TlPd6V [P4/mmm, no. 123] by r2SCAN -> states at Fermi level with spin-orbit coupling 0.56 per eV per atom
Fe3Rb4F12 [C2/m, no. 12] by r2SCAN+U -> energy above hull 2 meV/atom, density 4.28 g/cm³